Within HISS, rhombohedral MgSnTe2 (R-3m) (at 2 GPa) is found to have an average volume per atom of 28.1 Å^3/atom.
Within PBEsol+DMFT at 600 K with a fixed double counting, hexagonal TaMn2 (P6_3/mmc) (double counting: fixed, bands: pbesol, kelvin: 600) is found to have a share of the density of states projected onto magnetic ions at the poorer gap edge in dynamical mean-field theory (0 if there is no gap or a wide band sets it) of 0.00 % and an average long-lived magnetic moment of the Mn atoms from DMFT of 1.00 Bohr magnetons.
Within r2SCAN meta-GGA, defect chalcopyrite CdAl2S4 (I-4) is found to have an elastic stiffness constant C16 of 2.2 GPa.
Within r2SCAN meta-GGA, Ni5Rh2Cu (I4/mmm) is found to have an absorptive part of the interband relative permittivity at 0.5 eV of 118, an absorptive part of the interband relative permittivity at 0.75 eV of 81, an absorptive part of the interband relative permittivity at 1 eV of 59, an absorptive part of the interband relative permittivity at 1.25 eV of 46, an absorptive part of the interband relative permittivity at 1.5 eV of 35 and an absorptive part of the interband relative permittivity at 2 eV of 22.